Computed values

We ran LAK on HfO2 in P42/nmc and found that its conventional cell volume (6 atoms) is 67.50 Å³. When HfAg2 in No. 191 is calculated with rSCAN, the conventional cell volume is 54.97 Å³, the number of formula units Z is 1 and the volume per atom is 18.32 Å³. When K3ScCl6 in No. 225 is calculated with PBEsol, the conventional cell volume (Z = 4) is 1229 Å³ and the volume per atom is 30.72 Å³. We ran r2SCAN on Pt3RuSiGe3 in No. 6 and found that its conventional cell volume (8 atoms) is 125.3 Å³. When CdZn4S2Se3 in Imm2 is calculated with PET-OMat-S (machine-learned potential), the conventional cell volume is 467.1 Å³ and the number of formula units Z is 2. We ran r2SCAN on Sr2Mg2SiGe in No. 26 and found that its conventional cell volume (12 atoms) is 306.6 Å³. We ran r2SCAN+U on 2H-barium cobaltate and found that its conventional cell volume is 132.4 Å³ and its number of formula units Z is 2. We ran r2SCAN on LuAlI4 in No. 13 and found that its conventional cell volume is 511.2 Å³ and its number of atoms in the cell is 12. When Mn3Ag2Al5 in No. 123 is calculated with PBEsol, the conventional cell volume is 140.5 Å³ and the number of atoms in the cell is 10. When InGa3Al3As7 in No. 160 is calculated with PET-OMAD-S (machine-learned potential), the conventional cell volume (hexagonal axes) is 989.6 Å³ and the number of atoms in the cell is 42. We ran HSE06 on CaTlInPbBr6 in No. 146 and found that its conventional cell volume (hexagonal axes) is 1134 Å³ and its number of atoms in the cell is 30. We ran r2SCAN on InZr4N3 in P63/mmc and found that its conventional cell volume is 235.4 Å³ and its number of formula units Z is 2.